| Formula | Symmetry | Case | Theory | Result |
|---|---|---|---|---|
| NbTiMoCo | P4mm, #99 | cell parameters taken from HfTiMoCo | DFT-LDA | electronic density of states near the Fermi level (within about 0.2 eV) 0.863 states/eV per atom; avg. Fermi velocity vF 2.431 10⁵ m/s |
| Mo2Ru3 | I4/mmm, #139 | - | AM05 | electronic density of states near the Fermi level (within about 0.2 eV) 1.204 states/eV per atom |
| Ta2WRu2 | I4mm, #107 | cell parameters taken from Ta2WMo2 | r2SCAN+SOC | electronic density of states near the Fermi level (within about 0.2 eV) 1.196 states/eV per atom |
| V5Al | Cmmm, #65 | pressure: 15 GPa | HISS | electronic density of states near the Fermi level (within about 0.2 eV) 0.504 states/eV per atom |
| LaW2Si2C | P4/mmm | - | vdW-DF-cx | electronic density of states near the Fermi level (within about 0.2 eV) 0.428 states/eV per atom |
| NbMoN | P4/nmm, #129 | under biaxial strain of +2% in the (001) plane, other dimensions fixed | BLYP | electronic density of states near the Fermi level (within about 0.2 eV) 0.380 states/eV per atom; E_strain 20.44 meV per atom; mean in-plane stress σ∥ (positive = tensile) 11.54 GPa |
| Ti3Te4 | C2/m, #12 | pressure: 4.5 GPa | HSE | electronic density of states near the Fermi level (within about 0.2 eV) 0.307 states/eV per atom |
| ZrVSb | I4/mmm, #139 | - | r2SCAN+D3(BJ)-ATM | electronic density of states near the Fermi level (within about 0.2 eV) 0.567 states/eV per atom |
| RhCo3Ni2 | Amm2, #38 | - | optB88-vdW | electronic density of states near the Fermi level (within about 0.2 eV) 0.945 states/eV per atom; spin polarization near EF -52.76 %; largest atomic spin magnetic moment 1.722 μB |
| WCrIr6 | P4/mmm, #123 | - | MS2 | electronic density of states near the Fermi level (within about 0.2 eV) 0.525 states/eV per atom; spin polarization near EF 37.54 %; largest atomic spin magnetic moment 2.245 μB |
| IrPd2Zn | I4/mmm, #139 | - | TM | electronic density of states near the Fermi level (within about 0.2 eV) 1.179 states/eV per atom; avg. Fermi velocity vF 2.086 10⁵ m/s |
| AuCu | Pm-3m, #221 | - | OFR2 | electronic density of states near the Fermi level (within about 0.2 eV) 0.285 states/eV per atom; avg. Fermi velocity vF 12.53 10⁵ m/s |